First-principles data

Ba₄Sb₄Ti (P4₂/nmc), C_Sb, under the most favorable growth conditions for the defect by r2SCAN+rVV10 with HSE06 band edges → formation energy (EF = Eg/2) 5.54 eV
Cl₈FeK₃Na₃ (C2/m) by r2SCAN+U+rVV10 → on-site magnetic moment m_Fe 3.65 μ_B
F₃OV (P4₁) by r2SCAN meta-GGA → density-of-states mass of conduction electrons 45 mₑ, electron effective density of states (Nc) at 300 K 7.5e+21 cm^-3, splitting between the lowest and second-lowest conduction bands 0.00 eV, hole effective mass 7.5 mₑ, hole DOS mass mdh 6.4 mₑ, effective density of states in the valence band at 300 K 4e+20 cm^-3
In₃NiSr (Pnma) by r2SCAN meta-GGA → 3d orbital population per Ni atom (occupied states) 8.9, occupied Ni 3d band centre relative to EF -1.64 eV, 5s orbital population per In atom (occupied states) 1.2, occupied In 5s band centre relative to EF -5.46 eV, 5p orbital population per In atom (occupied states) 2.3, occupied In 5p band centre relative to EF -2.73 eV
I₆Li₂Nb (R3̄) by r2SCAN+rVV10 → net spin moment 0.1 μ_B/atom
Cs5FeO4 (P21/c) by r2SCAN+U+rVV10 → modulus of elasticity in shear 9.4 GPa, modulus of elasticity in tension 25.4 GPa, Poisson coefficient 0.34, crystal density 5.08 g/cm^3, bulk modulus −V(∂P/∂V) 26.4 GPa, AU 1.1
amorphous Ge38Te62 by r2SCAN+rVV10 (remark: a learned potential made the glass) → harmonic specific heat at 500 K 0.231 kJ/(kg K), harmonic specific heat at 600 K 0.232 kJ/(kg K)
Nb₃Te₅ (P1) by r2SCAN+rVV10 → DOS(EF) 0.21 per eV per atom
Ta2WB2 (P4/mbm) by r2SCAN+SOC → formation enthalpy -0.7 eV/atom
Au₃BiSb₃Y₃ (R3c), temperature: 300, bands: hse06, carriers: holes, doping: 19 by phonons at Γ and the response to a field (r2SCAN+rVV10) → static dielectric constant used in AMSET 31.6, effective phonon energy for polar optical scattering 14 meV
C₆H₇N₃O₃ (P2₁/c), biaxially strained by -0.8% in the (001) plane by r2SCAN+D3(BJ) → longest N–X distance (X = first-shell neighbor) 1.042 Å, ε⊥ (normal to the (001) plane) 1.011 %
a-Se₇₆Sn₁₃Sb₆Ge₅ by r2SCAN+rVV10 (remark: a learned potential made the glass) → volumetric mass density 4.74 g/cm^3
KPrSe₃Sn (P3m1) by r2SCAN+rVV10 → atomic volume 30 A^3/atom
Ca₃Mg₇Zn₄ (C2/m) by r2SCAN meta-GGA → CIE 1976 lightness 90, CIELAB red-green coordinate a* 2, b* (CIELAB color) 5, chroma (C*ab) 5
AlCa₂IrO₆ (C2/m), at the lattice parameters of Ca₂IrGaO₆ by DFT-LDA → calculated electronic band gap 0.0 eV
GaNb₅ (Cmmm) by r2SCAN meta-GGA → C44 57.8 GPa, C55 82.6 GPa, C66 44.1 GPa
K2Ta2SeS3 (P3m1) by PET-OMat-S (machine-learned potential) → formation enthalpy -1.1 eV/atom
Br₂Ni (R3̄m), at a temperature of 600 K by r2SCAN+U+rVV10 → lattice contribution to the thermal conductivity 3.2 W/mK, isotope-pure lattice thermal conductivity (LTC) 3.3 W/mK, lattice thermal conductivity of a polycrystal with 100 nm grains 2.8 W/mK, lattice heat diffusivity 1.9 mm²/s, isochoric volumetric heat capacity 1.73 MJ/(m³ K), heat-capacity-weighted anharmonic linewidth (% of frequency) 3.5
SrAg6Si2 (P4/mmm) by r2SCAN meta-GGA (remark: doubtful) → Hill shear modulus 36.24 GPa, elastic stiffness constant C33 127.6 GPa, isotropic Poisson ratio (VRH) 0.317, longitudinal sound speed in the polycrystalline material 4.191 km/s, polycrystalline shear wave velocity 2.170 km/s, θD from the mean sound velocity 271.2 K
Ag₄Br₅Li (I4/m) by HSE06 hybrid DFT → formation enthalpy -0.8 eV/atom
AgCa₅Mg₄ (P4/mmm) by r2SCAN meta-GGA → EFG tensor eigenvalue Vzz for Ag -1.77 ×10²¹ V/m², EFG asymmetry parameter η at the Ag site 0.00
Cu2ZnSiSe4 (I-4) by r2SCAN meta-GGA → frequency of the strongest IR mode 383 cm⁻¹, IR intensity of the most intense mode 698 km/mol, total infrared intensity 1509 km/mol, wavenumber of the highest-lying longitudinal polar phonon 405 cm⁻¹
Ag₂Ba₃Ga₂ (C2/m) by r2SCAN meta-GGA → ε2 at 0.5 eV excluding the intraband (Drude) term 32, ε2 at 0.75 eV excluding the intraband (Drude) term 19, ε2 at 1 eV excluding the intraband (Drude) term 25, ε2 at 1.25 eV excluding the intraband (Drude) term 22, ε2 at 1.5 eV excluding the intraband (Drude) term 16, ε2 at 2 eV excluding the intraband (Drude) term 12
GaAl4PAs4 (R3m) by HSE06 hybrid DFT → calculated smallest direct gap 2.284 eV
Hf₄N₆Sr (Cmcm) by r2SCAN meta-GGA → E_above_hull 0.0 meV per atom, atomisation energy per atom 6.91 eV/atom, crystal density 10.24 g/cm^3, formation enthalpy with spin-orbit coupling -1.820 eV/atom
AgScTe₂ (P3̄m1) by r2SCAN and r2SCAN+rVV10 → wavenumber of the highest-lying longitudinal polar phonon 250 cm⁻¹
Bi₂K₄O₅ (P1̄) by r2SCAN meta-GGA → atomic volume 21 A^3/atom
BaHI3O9 (P21/c), H vacancy by HSE06 hybrid DFT (remark: further charges may be stable) → (+1/0) donor level above the valence band 0.87 eV, (+1/0) donor level below the conduction band 3.87 eV, (0/-1) acceptor level above the valence band 0.87 eV, (0/-1) acceptor level below the conduction band 3.87 eV
CsBaF3 (R3c) by r2SCAN meta-GGA → lowest optical-branch frequency at the BZ center (negative for an imaginary mode) 49.06 cm⁻¹
B2SeS2 (I41md) by r2SCAN meta-GGA → splitting of the top two valence bands 0.00 eV
RhRu₂Y₃ (Cmmm) by r2SCAN meta-GGA → reflectance at 450 nm 36 %, reflectance at 550 nm 44 %, reflectance at 633 nm 49 %, reflectance at 650 nm 50 %
Pt2Si (I4/mmm), +2.4% biaxial strain in the (100) plane, other dimensions held by BLYP (remark: without LO-TO splitting) → highest-frequency Γ mode without LO–TO splitting 251 cm⁻¹